{"compound": "orthorhombic dichromium boride", "method": "DFT (PBEsol)", "unit cell volume (48 atoms) [Å³]": 438.2}